According to HSE06+D3, Ga3SiCN3 (Pm) has a unit cell volume (Z = 1) of 86.24 Å³.

According to r2SCAN+rVV10, Al3BN4 (R3m) has a cell volume (hexagonal axes) of 223.5 Å³ and a number of atoms in the cell of 24.

According to PET-OMat-S (machine-learned potential), GdRu4Ga8 (I4/mmm) has a unit cell volume of 422.9 Å³, a number of atoms in the cell of 26 and a volume per atom of 16.27 Å³.

According to SCAN, Re3Ir (Pm-3m) has a volume of the conventional unit cell (Z = 1) of 56.39 Å³.

At the optPBE-vdW level, YbBi2O4I (P4/mmm) shows a cell volume (8 atoms) of 154.3 Å³.

According to MACE-MPA-0 (machine-learned potential), Ti7Ni (I4/mmm) has a cell volume (Z = 2) of 255.5 Å³.

According to optB88-vdW, magnesium oxide (MgO) (P4/mmm) has a cell volume V of 30.46 Å³ and a number of formula units Z of 1.

According to r²SCAN, NaLiLa2Ti4O12 (I4/mmm) has a conventional cell volume (40 atoms) of 465.3 Å³ and a volume per atom of 11.63 Å³.

According to GFN1-xTB (tight binding), GeSi9 (Imm2) has a unit cell volume of 444.1 Å³ and a number of formula units Z of 2.

According to SevenNet-l3i5 (machine-learned potential), Nb4Co3PtGe4 (Pm) has a unit cell volume of 177.6 Å³ and a number of atoms in the cell of 12.

At the r2SCAN+rVV10 level, Zr2IBr3 (Pm) shows a conventional cell volume of 321.8 Å³ and a number of atoms in the cell of 12.

At the SevenNet-0 (machine-learned potential) level, InCrO3 (R-3) shows a cell volume V (hexagonal axes) of 351.2 Å³, a number of atoms in the cell of 30 and a volume per atom of 11.71 Å³.

At the MACE-MPA-0 (machine-learned potential) level, La2CoNiO5 (P-1) shows a cell volume V (18 atoms) of 242.6 Å³.

At the PBEsol level, CaAu2In (P63/mmc) shows a conventional cell volume of 172.9 Å³, a number of formula units Z of 2 and a volume per atom of 21.61 Å³.

At the r²SCAN level, LiZrAs (P4/nmm) shows a cell volume V (Z = 2) of 101.9 Å³.

At the r2SCAN+rVV10 level, Cu2NbPN4 (Pc) shows a unit cell volume of 175.0 Å³ and a number of formula units Z of 2.